Crystal & Method & Remark & Refractive index at 633 nm \\
\hline
amorphous In56Zn23Sn21 oxide & r2SCAN with HSE06's shift & a learned potential made the glass & 2.141 \\
amorphous 55In₂O₃–23.3ZnO–21.7MgO (mol%) & r2SCAN with HSE06's shift & a learned potential made the glass & 2.102 \\